Calculated properties

BiCs5F2 in Cmcm | r²SCAN+rVV10 | average volume per atom 41 A^3/atom
Li2Ba3V2O7Cl4 in C2/m | DFT (r2SCAN) | elastic tensor component C11 95.2 GPa | elastic tensor component C12 33.6 GPa | elastic tensor component C13 36.3 GPa | elastic tensor component C22 76.6 GPa | elastic tensor component C23 26.4 GPa | elastic tensor component C33 92.6 GPa
HfZrO4 in Pc, W on Hf's site next to a vacancy of O, an ordered alloy | DFT (r2SCAN) (remark: some electrons of W_Hf–v_O(-3) may be the host's own; some electrons of W_Hf–v_O(-4) may be the host's own) | charge-state transition level (-3/-4) referenced to the VBM 4.40 eV
Al4IrLa in Pmma | DFT (r2SCAN) | first-neighbor distance r(Ir–Al) 2.38 Å | first-neighbor distance r(La–Ir) 3.05 Å
Ca2Pd4AuSb3 in P-4m2 | DFT (r2SCAN) | Im ε_inter at ħω = 3 eV 6.6 | Im ε_inter at ħω = 5 eV 6.4
Ag2Sc in Cmcm | DFT (r2SCAN) | absorption cross section per unit volume of a small sphere in water from 400 to 700 nm 26 μm²/μm³ | absorption cross section per unit volume of a small sphere in water from 700 to 1350 nm 7.1 μm²/μm³
AlAu2Mg3 in Ibam | DFT (r2SCAN) | bare Drude plasma energy 5.41 eV | lowest of the three principal unscreened plasma energies 5.22 eV | energy of the lowest plasmon mode 9.89 eV | quasi-static Q_LSPR (−ε1/ε2) at 633 nm 1.6 | solar absorptance αs (opaque) 21 % | light transmittance τv of a 10 nm layer 29 %
ZrFe2Sr3O9 in P-3m1 | r²SCAN+U (remark: has imaginary modes; without LO-TO splitting) | highest Γ-point phonon frequency 813 cm-1